Computed values

compound & space group & functional & remark & result \\
\hline
KP4N7 & Pnma & DFT (r2SCAN) & - & Frohlich constant for electrons 1.83; binding energy of the electron polaron 162 meV; polaron mass for electrons 1.2 m_0; Fröhlich electron-phonon coupling parameter for holes 3.27; E_bind of the hole polaron 295 meV \\
LiMgZrAu & #216 & DFT-PBEsol & without LO-TO splitting & highest phonon wavenumber at q = 0 (without LO–TO splitting) 368 cm-1 \\
Sc(SO4)(OH) & C2/c & DFT (r2SCAN) & - & m*h (5° off [10−1]) 2.8 m_0; m*h (5° off [101]) 6.2 m_0; hole effective mass along the b axis 8.7 m_0 \\
CaIn4 & Imma & DFT (r2SCAN) & - & Ca-3d N(EF) per eV per Ca atom 0.37; In-5s N(EF) per eV per In atom 0.093; In-5p N(EF) per eV per In atom 0.34 \\